DFT results

OFR2 predicts that Rb2ZnF2I2 [I4/mmm] has a unit cell volume (14 atoms) of 363.9 Å³. DFT (PBEsol) predicts that LiMg6GaO8 [P4/mmm] has a unit cell volume of 148.1 Å³, a number of atoms in the cell of 16 and a volume per atom of 9.255 Å³. r2SCAN+rVV10 predicts that manganous sulfide [P-3m1] has a cell volume of 80.08 Å³ and a number of formula units Z of 2. MACE-MPA-0 (machine-learned potential) gives NiHgF3 [Pm-3m] a conventional cell volume of 67.48 Å³ and a number of atoms in the cell of 5. PBE+U predicts that Y2CrNiO6 [P2_1/c] has a unit-cell volume of 224.6 Å³, a number of formula units Z of 2 and a volume per atom of 11.23 Å³. DFT (PBEsol) predicts that MgInF5 [Immm] has a volume of the unit cell (Z = 2) of 192.6 Å³. Stillinger-Weber (force field) gives Cd5STe4 [I-4m2] a conventional cell volume of 640.2 Å³ and a number of formula units Z of 2. DFT (r2SCAN) gives TbNi2H6 [P4/mmm] a unit cell volume (Z = 1) of 76.95 Å³. DFT (LDA) predicts that InGaN2 [P-4m2] has a unit cell volume (4 atoms) of 51.69 Å³ and a volume per atom of 12.92 Å³. DFT (PBE) predicts that GaAlSb2 [F-43m] has a cell volume V of 1946 Å³ and a number of atoms in the cell of 64. DFT (PBE) gives Er4Ni7Ga6 [Im-3m] a unit cell volume of 547.1 Å³ and a number of atoms in the cell of 34. DFT (r2SCAN) gives IrPd14Ge5Te6 [Cm] a cell volume of 1009 Å³ and a number of atoms in the cell of 52. DFT (PBEsol) gives thallous nitrite [P2_1] a cell volume V (Z = 2) of 136.0 Å³ and a volume per atom of 17.00 Å³. DFT (r2SCAN) predicts that SrCaAsBr [P4/mmm] has a conventional cell volume of 118.3 Å³ and a number of formula units Z of 1. DFT (r2SCAN) predicts that Zr6Ge2N [P-31m] has a conventional cell volume (Z = 1) of 184.4 Å³. r2SCAN+D3(BJ) predicts that yttrium oxide iodide [P4/nmm] has a volume of the conventional unit cell (Z = 2) of 142.0 Å³. DFT (r2SCAN) gives LaAg5 [F-43m] a volume of the conventional unit cell (Z = 4) of 491.0 Å³. MACE-MPA-0 (machine-learned potential) predicts that CoRh [P3m1] has a cell volume of 77.52 Å³ and a number of atoms in the cell of 6. DFT (r2SCAN) gives Mn3S2Se [P6_3mc] a cell volume V of 283.3 Å³ and a number of atoms in the cell of 12. GFN1-xTB (tight binding) predicts that chalcopyrite GaAlAs2 has a conventional cell volume of 365.0 Å³, a number of formula units Z of 4 and a volume per atom of 22.81 Å³. PBE+D3(BJ) predicts that HfZrS4 [P-3m1] has a unit cell volume of 130.0 Å³ and a number of formula units Z of 1. PW91 predicts that HfZr2CN2 [P-3m1] has a volume of the conventional unit cell (6 atoms) of 74.05 Å³. DFT (r2SCAN) predicts that Lu3BiSn4O14 [R-3m] has a volume of the unit cell (hexagonal axes, 66 atoms) of 838.9 Å³. PET-OMAD-S (machine-learned potential) gives SrHBr [P4/nmm] a unit cell volume (6 atoms) of 124.9 Å³.